First-principles data

Task: estimate the r2SCAN meta-GGA result for Fe1 Sn3 Sr1 in I4mm, tetragonal.
Answer: magnetic moment at the Sr site -0.05 μB and magnetic moment at the Fe site 2.40 μB

Task: estimate the r2SCAN meta-GGA result for Sm2O2S (samarium oxysulfide) in P-3m1, trigonal (evaluated at temperature T = 600 K).
Answer: frequency below which phonons contribute 50% of κL in 100 nm grains 84 cm⁻¹ and frequency below which phonons contribute 90% of κL in 100 nm grains 176 cm⁻¹

Task: estimate the r2SCAN meta-GGA result for Ca1 Ir1 Si1 in P4/nmm, tetragonal.
Answer: volume per atom 19.7 Å^3/atom

Q: What does r²SCAN with HSE06 band edges give for a tantalum disulfide/germanium(110) Schottky contact (remark: this method failed its lab check)?
A: The Schottky barrier to the conduction band is 0.34 eV and the Schottky barrier to the valence band is 0.32 eV.

Q: What does DFT-LDA give for Sc2Te2ClBr in Cm (remark: doubtful: it includes the strain energy of another functional's geometry)?
A: The E_form is -1.51 eV per atom.

Task: estimate the r2SCAN meta-GGA result for Ge1 O5 Sn1 Sr1 in C2/c, monoclinic (evaluated at temperature T = 600 K).
Answer: 100 × F_cubic/F_harmonic at classical thermal displacements 22, four-phonon percentage of the total scattering rate of heat-carrying phonons 18 and percentage of κ_lat carried by phonon coherences 26

Q: What does PET-OMat-S (machine-learned potential) give for Ga3 Mg2 Ni1 in Cmcm, orthorhombic?
A: The incompressibility is 73 GPa.

Task: estimate the r2SCAN meta-GGA result for Ge2 O36 Pd1 Sr18 Ti6 in Fmmm, orthorhombic.
Answer: clamped-ion dielectric permittivity ε(∞) 4.56, lowest zone-center optical phonon frequency 58 cm⁻¹, highest Γ-point phonon frequency including LO–TO splitting 815 cm⁻¹, birefringence in the static limit 3.75 and frequency of the softest polar mode 58 cm⁻¹

Task: estimate the r2SCAN meta-GGA result for Ce1 Zn3 in Pnma, orthorhombic (remark: metallic, and in good metals electrons carry most of the heat).
Answer: B/G ratio 2.07, longitudinal elastic wave velocity (vl) 3.75 km s⁻¹, transverse sound velocity 2.04 km s⁻¹, average acoustic velocity 2.27 km s⁻¹, Debye temperature θD 252 K and minimum lattice thermal conductivity κ_min 0.61 W/mK

Q: What does r²SCAN+rVV10 give for O8 Tc2 Tl1 (0 0 1) in P-1, triclinic?
A: The surface IE (semilocal DFT) is 8.40 eV and the E_vac − E_CBM (semilocal DFT) is 6.26 eV.

Q: What does r2SCAN meta-GGA give for BaAu2Al in Pnma?
A: The E_form is -0.73 eV per atom.

Q: What does r2SCAN meta-GGA give for Cs2 In2 O16 Te6 in P-1, triclinic?
A: The electron occupation of the 5s subshell per tellurium atom is 1.3, the occupied Te 5s band centre relative to the VBM is -7.99 eV, the electron occupation of the 5p subshell per tellurium atom is 1.9, the occupied Te 5p band centre relative to the VBM is -3.94 eV, the electron occupation of the 2p subshell per oxygen atom is 5.0 and the occupied O 2p band centre relative to the VBM is -2.28 eV.

Task: estimate the r²SCAN+rVV10 result for K3 Se8 Ti1 Y3 in R-3m, rhombohedral.
Answer: EFG Vzz (Ti) -0.144 ×10²¹ V/m², (Vxx − Vyy)/Vzz at the Ti site 0.00, absolute value of the nuclear quadrupole coupling constant of titanium 0.861 MHz and max. NQR freq. (Ti) 0.185 MHz

Task: estimate the DFT-LDA result for cubic lanthanum aluminate (remark: doubtful).
Answer: hole effective mass (harmonic mean over directions) 0.894 m₀

Q: What does HSE06 hybrid DFT give for the In_Ge defect in Al1 Co2 Ge1 in P4/mmm, tetragonal (substituted fraction x = 1/8) (remark: doubtful: the cells may be in different spin or electronic states, so their differences needn't come from the stated change)?
A: The substitution energy E_sub is -4.01 eV.

Task: estimate the r2SCAN meta-GGA result for Mg4Rh2CuAu in R-3m.
Answer: density of states at the Fermi level 0.43 per eV per atom

Q: What does r²SCAN+rVV10 give for Cd2Sn2As3P in C2 (at 300 K)?
A: The a-axis lattice thermal conductivity is 8.7 W/mK, the lattice thermal conductivity κl in the b direction is 8.2 W/mK and the c-axis phonon thermal conductivity kph is 7.9 W/mK.

Task: estimate the r²SCAN+U result for Y6NpO12 in R-3.
Answer: electron occupation of the 2p subshell per oxygen atom 4.8 and occupied O 2p band centre relative to the VBM -1.71 eV

Task: estimate the r2SCAN meta-GGA result for Nb4NiP in P4/mcc.
Answer: superconducting pairing gap 0.30 meV, relative width of the superconducting gap distribution 36 %, London length λL 82 nm, coherence length 120 nm, electronic specific heat coefficient γ including electron-phonon enhancement 16 mJ/(K² mol of formula units) and Fermi-level density of states g(EF) summed over spin 0.75 per eV per atom

Q: What does r²SCAN+rVV10 give for MnRhSe2 in Pmm2 (at 300 K)?
A: The median speed of heat-carrying phonons along the lowest-κ direction is 1.0 km s⁻¹ and the median relaxation time of heat-carrying phonons along the lowest-κ direction is 25 ps.

Task: estimate the r²SCAN, harmonic result for C6 Ti5 V1 in C2/m, monoclinic.
Answer: maximum phonon frequency (r2SCAN) 750 cm⁻¹, r2SCAN minimum phonon frequency ω_min over cell-doubling modes (< 0 if imaginary) 145 cm⁻¹, r2SCAN first phonon gap ω_top/ω_bottom (no gap = 1) 1.06 and CV per unit volume at 298 K (r²SCAN, harmonic) 2.853 MJ/(m³·K)

Q: What does HSE06 hybrid DFT give for B4 H16 Np1 in P4_2/nmc, tetragonal?
A: The computed bandgap is 3.84 eV.

Q: What does r²SCAN+rVV10 give for Ba3Cu2Zn2As4 in P-3m1?
A: The wavelength of the reflectance dip is 420 nm and the reflectance at the dip is 35 %.

Q: What does r2SCAN meta-GGA give for Ba1 Cr1 S2 (1 0 0) in P4/nmm, tetragonal (terminated by Ba1 Cr1 S2 over Ba1 Cr1 S2)?
A: The sphere-integrated magnetic moment of the topmost chromium atoms is 3.44 μB.

Task: estimate the r²SCAN+SOC result for Ga1 Na3 P2 in Ibam, orthorhombic.
Answer: magnitude of the valence-band spin splitting 0.00 meV, coefficient α of the SOC-induced valence-band spin splitting 0.00 eV Å, conduction-electron spin splitting 0.00 meV and k-linear conduction-band spin-splitting coefficient 0.00 eV Å

Task: estimate the r2SCAN meta-GGA result for O4 Se1 Si1 Tb2 in Pbcm, orthorhombic (evaluated at temperature T = 600 K).
Answer: frequency below which phonons contribute 50% of κL in 100 nm grains 70 cm⁻¹ and frequency below which phonons contribute 90% of κL in 100 nm grains 372 cm⁻¹

Q: What does r²SCAN+rVV10 give for Al1 Sr2 Zn1 in R3m, rhombohedral?
A: The Im ε_inter at ħω = 0.5 eV is 44, the Im ε_inter at ħω = 0.75 eV is 38, the Im ε_inter at ħω = 1 eV is 25, the Im ε_inter at ħω = 1.25 eV is 15, the Im ε_inter at ħω = 1.5 eV is 17 and the Im ε_inter at ħω = 2 eV is 7.9.

Q: What does r2SCAN meta-GGA give for petedunnite (CaZnSi2O6) in C2/c, monoclinic (evaluated at temperature T = 300 K)?
A: The a-axis lattice thermal conductivity of a single 100 nm grain is 3.1 W/mK, the lattice thermal conductivity κL of an individual 100 nm crystallite along the b axis is 2.8 W/mK and the κL along c in a single 100 nm grain is 6.3 W/mK.

Task: estimate the r2SCAN meta-GGA result for B1 Cl1 Dy4 O7 in P2_1/c, monoclinic (remark: 4f levels left out).
Answer: ΔE_hull 0.0 meV per atom and crystallographic density Dx 7.40 g/cm^3

Q: What does r2SCAN meta-GGA give for CuAl5Se8 in C2 (at 600 K)?
A: The frequency below which phonons contribute 50% of κL in 100 nm grains is 45 cm⁻¹ and the frequency below which phonons contribute 90% of κL in 100 nm grains is 105 cm⁻¹.

Task: estimate the r2SCAN meta-GGA result for Ga2 Ni1 Rh1 in P4/mmm, tetragonal.
Answer: volume-normalized absorption cross section of a small nanosphere in water (400–700 nm) 18 μm²/μm³ and volume-normalized absorption cross section of a small nanosphere in water (700–1350 nm) 7.4 μm²/μm³

Q: What does r2SCAN meta-GGA give for Nb6PdAu in Pm-3?
A: The Im ε_inter at ħω = 3 eV is 15 and the Im ε_inter at ħω = 5 eV is 10.